First-principles data

r2SCAN meta-GGA gives Ba2RhO4 in I41/acd a rms displacement along one axis at 0 K (Ba) of 0.036 Å, a rms displacement along one axis at 0 K (Rh) of 0.030 Å and a rms displacement along one axis at 0 K (O) of 0.064 Å.

r2SCAN meta-GGA predicts that ZrAl8C7 in R-3m has a rms displacement along one axis at 0 K (Zr) of 0.035 Å, a rms displacement along one axis at 0 K (Al) of 0.045 Å and a rms displacement along one axis at 0 K (C) of 0.052 Å.

r2SCAN meta-GGA gives Zr2Fe3Ge in P63/mmc a rms displacement along one axis at 0 K (Zr) of 0.035 Å, a rms displacement along one axis at 0 K (Fe) of 0.039 Å and a rms displacement along one axis at 0 K (Ge) of 0.037 Å.

r2SCAN meta-GGA predicts that Ti2InN in P63/mmc has a rms displacement along one axis at 0 K (Ti) of 0.039 Å, a rms displacement along one axis at 0 K (In) of 0.036 Å and a rms displacement along one axis at 0 K (N) of 0.051 Å.

r2SCAN meta-GGA gives hexagonal ZnKP in P6₃/mmc, #194 a rms displacement along one axis at 0 K (K) of 0.063 Å, a rms displacement along one axis at 0 K (Zn) of 0.046 Å and a rms displacement along one axis at 0 K (P) of 0.055 Å.

r2SCAN meta-GGA predicts that orthorhombic Cu₃Er₂RbS₅ in Cmcm, #63 has a rms displacement along one axis at 0 K (Rb) of 0.050 Å, a rms displacement along one axis at 0 K (Er) of 0.034 Å, a rms displacement along one axis at 0 K (Cu) of 0.056 Å and a rms displacement along one axis at 0 K (S) of 0.050 Å.

r²SCAN+rVV10 gives 2H-niobium(IV) selenide a rms displacement along one axis at 0 K (Nb) of 0.035 Å and a rms displacement along one axis at 0 K (Se) of 0.040 Å.

r²SCAN+U predicts that triclinic SrZnMnP₂O₈ in P-1, #2 has a rms displacement along one axis at 0 K (Sr) of 0.043 Å, a rms displacement along one axis at 0 K (Zn) of 0.045 Å, a rms displacement along one axis at 0 K (Mn) of 0.045 Å, a rms displacement along one axis at 0 K (P) of 0.041 Å and a rms displacement along one axis at 0 K (O) of 0.059 Å.